Computed values

* Zn₆RhNi₅ (#65): DFT-r2SCAN energy above the convex hull 5 meV atom⁻¹, E_coh 3.42 eV per atom, Fermi-level density of states 0.39 per eV per atom, Sommerfeld constant without mass enhancement 10.9 mJ/(mol K²), density 9.19 g cm⁻³
* Pt₇Ni₅ (#25): DFT-r2SCAN energy above the convex hull 30 meV atom⁻¹, E_coh 5.35 eV per atom, Fermi-level density of states 0.61 per eV per atom, Sommerfeld constant without mass enhancement 17.3 mJ/(mol K²), density 16.78 g cm⁻³, heat of formation with spin-orbit effects included -0.087 eV per atom
* ScFeGe (P-62m): DFT-r2SCAN energy above the convex hull 23 meV atom⁻¹, E_coh 4.76 eV per atom, Fermi-level density of states 0.24 per eV per atom, Sommerfeld constant without mass enhancement 1.71 mJ/(mol K²), density 5.87 g cm⁻³
* InPtTi₆ (#200): DFT-r2SCAN energy above the convex hull 31 meV atom⁻¹, E_coh 4.94 eV per atom, Fermi-level density of states 1.05 per eV per atom, Sommerfeld constant without mass enhancement 19.76 mJ/(mol K²), density 7.35 g cm⁻³, heat of formation with spin-orbit effects included -0.420 eV per atom
* CoTa₄B (#124): DFT-r2SCAN energy above the convex hull 60 meV atom⁻¹, E_coh 7.46 eV per atom, Fermi-level density of states 0.65 per eV per atom, Sommerfeld constant without mass enhancement 9.18 mJ/(mol K²), density 15.18 g cm⁻³, heat of formation with spin-orbit effects included -0.350 eV per atom
* Sc2ZrNi4Ge4 (Immm): DFT-r2SCAN energy above the convex hull 2 meV atom⁻¹, E_coh 5.11 eV per atom, Fermi-level density of states 0.57 per eV per atom, Sommerfeld constant without mass enhancement 14.6 mJ/(mol K²), density 7.16 g cm⁻³
* Sr2Ir12Si7 (P-6): DFT-r2SCAN energy above the convex hull 0.0 meV atom⁻¹, E_coh 6.53 eV per atom, Fermi-level density of states 0.37 per eV per atom, Sommerfeld constant without mass enhancement 18.3 mJ/(mol K²), density 13.91 g cm⁻³, heat of formation with spin-orbit effects included -0.709 eV per atom
* GaY₂SiI₂ (#156): r2SCAN+rVV10 energy above the convex hull 7 meV atom⁻¹, E_coh 4.43 eV per atom, Fermi-level density of states 0.19 per eV per atom, Sommerfeld constant without mass enhancement 2.70 mJ/(mol K²), density 5.27 g cm⁻³, heat of formation with spin-orbit effects included -1.183 eV per atom
* GaAuCuMg (#216): DFT-r2SCAN energy above the convex hull 117 meV atom⁻¹, E_coh 3.22 eV per atom, Fermi-level density of states 0.20 per eV per atom, Sommerfeld constant without mass enhancement 1.92 mJ/(mol K²), density 9.56 g cm⁻³, heat of formation with spin-orbit effects included -0.260 eV per atom
* Pt₅LaSi₃ (#63): DFT-r2SCAN energy above the convex hull 67 meV atom⁻¹, E_coh 6.12 eV per atom, Fermi-level density of states 0.30 per eV per atom, Sommerfeld constant without mass enhancement 6.39 mJ/(mol K²), density 12.75 g cm⁻³, heat of formation with spin-orbit effects included -0.941 eV per atom
* AlCu₂Ac (#166): DFT-r2SCAN energy above the convex hull 0.0 meV atom⁻¹, E_coh 4.05 eV per atom, Fermi-level density of states 0.58 per eV per atom, Sommerfeld constant without mass enhancement 5.48 mJ/(mol K²), density 7.47 g cm⁻³, heat of formation with spin-orbit effects included -0.328 eV per atom
* Pb₂Cs₃F₉ (#164): DFT-r2SCAN energy above the convex hull 97 meV atom⁻¹, E_coh 3.69 eV per atom, Fermi-level density of states 0.02 per eV per atom, Sommerfeld constant without mass enhancement 0.8 mJ/(mol K²), density 5.22 g cm⁻³, heat of formation with spin-orbit effects included -2.534 eV per atom